compound & symmetry & system & theory & energy relative to the unstrained cell [meV/atom] & mean in-plane stress, positive in tension [GPa] \\
\hline
GeSi3 & R3m & +1.6% biaxial strain in the (0001) plane & Tersoff (force field) & 6.675 & 3.171 \\
ScZrTaO6 & P42nm & +2.4% biaxial strain in the (001) plane, other dimensions held & MACE-MPA-0+D3(BJ) (machine-learned potential) & 17.93 & 9.111 \\